First-principles data

Formula; Symmetry; System; Method; Remark; Result
alpha-Al4SiC4; -; carbon self-interstitial; r2SCAN with HSE06 band edges; further charges may be stable; "zero phonon line (hole capture at charge 0) 1.11 eV; relaxation energy (hole capture at charge 0) 0.50 eV; mean phonon energy (hole capture at charge 0) 80 meV; lower bound on the Huang Rhys factor (hole capture at charge 0) 6.2; classical barrier to nonradiative capture (hole capture at charge 0) 0.18 eV; emission peak if radiative (hole capture at charge 0) 0.61 eV"
CaScNi2Si4; Amm2; -; r2SCAN; -; "elastic constant (C44) 57.8 GPa; elastic constant (C55) 84.5 GPa; elastic constant (C66) 62.5 GPa"
monoclinic NbS2Br2; C2/m; at 600 K; r2SCAN+rVV10; -; "lattice thermal conductivity within one 100 nm grain (a) 2.1 W/(m K); lattice thermal conductivity within one 100 nm grain (b) 2.9 W/(m K); lattice thermal conductivity within one 100 nm grain (c) 0.62 W/(m K)"
cubic NaAu3ZrTe4; P-43m; -; vdW-DF3-opt2; -; computed band gap 0.50 eV